According to MACE-MPA-0 (machine-learned potential), HfTiFe3Sb2 [R3m] has a unit cell volume (hexagonal axes, Z = 3) of 328.2 Å³.

At the r²SCAN level, BeGa2SiN4 [Pc] shows a unit cell volume (Z = 4) of 311.7 Å³ and a volume per atom of 9.740 Å³.